Formula	Symmetry	Case	expt.	Functional	Result
AlB2-type NbB2	P6/mmm	-0.5% uniaxial strain along [0001]	unstrained NbB2 (hexagonal, P6/mmm): a = 3.111 Å, density 6.98 g/cm³	PBEsol	lattice parameter a 3.099 Å; lattice constant c 3.275 Å; D_calc 6.984 g/cm³; mean nearest-neighbour distance 2.001 Å; shortest bond length from Nb to its first coordination sphere 2.425 Å; maximum first-shell Nb–neighbour separation r_max 2.425 Å
monoclinic ordered Ge0.1Si0.9	Cm, No. 8	at 3 GPa	-	PBEsol	lattice parameter a 12.68 Å; cell parameter along the b axis 3.829 Å; lattice constant c 9.360 Å; D_calc 2.734 g/cm³; mean nearest-neighbour distance 2.334 Å; shortest bond length from Si to its first coordination sphere 2.327 Å
hexagonal LaRh3B2 (lanthanum rhodium boride)	P6/mmm, No. 191	-	a = 5.48, c = 3.137 Å (CeCo3B2 type)	PBEsol	lattice parameter a 5.443 Å; lattice constant c 3.124 Å; D_calc 9.722 g/cm³; mean nearest-neighbour distance 2.367 Å
MnZn	Pm-3m	Ga substituting for Zn, 6.25% Ga	-	PBEsol	lattice parameter a 2.934 Å; avg. dopant–NN distance (8 neighbors) 2.530 Å; relative variation of the volume per atom -0.212 %